{"compound": "orthorhombic lithium oxide (LiO₂)", "space_group": "Immm", "method": "DFT (r2SCAN)", "plasma frequency [eV]": 3.38, "rms Fermi velocity [×10⁵ m/s]": 3.47, "resistivity times mean free path [×10⁻¹⁶ Ω m²]": 16.0, "lowest plasma frequency [eV]": 2.16, "highest plasma frequency [eV]": 4.73, "resistivity times mean free path along best axis [×10⁻¹⁶ Ω m²]": 10.1}
{"compound": "TaMo5", "space_group": "P4/mmm", "method": "DFT (r2SCAN)", "plasma frequency [eV]": 7.15, "rms Fermi velocity [×10⁵ m/s]": 8.05, "resistivity times mean free path [×10⁻¹⁶ Ω m²]": 8.17, "lowest plasma frequency [eV]": 6.92, "highest plasma frequency [eV]": 7.26, "resistivity times mean free path along best axis [×10⁻¹⁶ Ω m²]": 8.16}
{"compound": "orthorhombic MoIrPt₂ intermetallic", "space_group": "Pmm2", "method": "DFT (r2SCAN)", "plasma frequency [eV]": 6.44, "rms Fermi velocity [×10⁵ m/s]": 5.98, "resistivity times mean free path [×10⁻¹⁶ Ω m²]": 7.47, "lowest plasma frequency [eV]": 4.83, "highest plasma frequency [eV]": 8.20, "resistivity times mean free path along best axis [×10⁻¹⁶ Ω m²]": 4.89}
{"compound": "orthorhombic Mg₅Pt₂Ag intermetallic", "space_group": "Pbam", "method": "DFT (r2SCAN)", "plasma frequency [eV]": 5.51, "rms Fermi velocity [×10⁵ m/s]": 8.08, "resistivity times mean free path [×10⁻¹⁶ Ω m²]": 14.0, "lowest plasma frequency [eV]": 5.26, "highest plasma frequency [eV]": 5.88, "resistivity times mean free path along best axis [×10⁻¹⁶ Ω m²]": 12.7}
{"compound": "Y2IrPdAl4", "space_group": "Amm2", "method": "DFT (r2SCAN)", "plasma frequency [eV]": 3.80, "rms Fermi velocity [×10⁵ m/s]": 4.19, "resistivity times mean free path [×10⁻¹⁶ Ω m²]": 15.8, "lowest plasma frequency [eV]": 3.02, "highest plasma frequency [eV]": 4.64, "resistivity times mean free path along best axis [×10⁻¹⁶ Ω m²]": 11.4}
{"compound": "monoclinic niobium tin carbide (Nb₂SnC)", "space_group": "C2/m", "method": "DFT (r2SCAN)", "plasma frequency [eV]": 5.28, "rms Fermi velocity [×10⁵ m/s]": 6.06, "resistivity times mean free path [×10⁻¹⁶ Ω m²]": 11.6, "lowest plasma frequency [eV]": 4.37, "highest plasma frequency [eV]": 5.84, "resistivity times mean free path along best axis [×10⁻¹⁶ Ω m²]": 9.87}
{"compound": "hexagonal SrAu₃Bi₃ intermetallic", "space_group": "P6₃/m", "method": "r2SCAN+rVV10", "plasma frequency [eV]": 1.54, "rms Fermi velocity [×10⁵ m/s]": 3.30, "resistivity times mean free path [×10⁻¹⁶ Ω m²]": 80.9, "lowest plasma frequency [eV]": 1.30, "highest plasma frequency [eV]": 1.93, "resistivity times mean free path along best axis [×10⁻¹⁶ Ω m²]": 56.8}
{"compound": "tetragonal HfTi₂Ru intermetallic", "space_group": "P4/mmm", "method": "DFT (r2SCAN)", "plasma frequency [eV]": 4.41, "rms Fermi velocity [×10⁵ m/s]": 3.73, "resistivity times mean free path [×10⁻¹⁶ Ω m²]": 9.84, "lowest plasma frequency [eV]": 3.65, "highest plasma frequency [eV]": 4.75, "resistivity times mean free path along best axis [×10⁻¹⁶ Ω m²]": 8.53}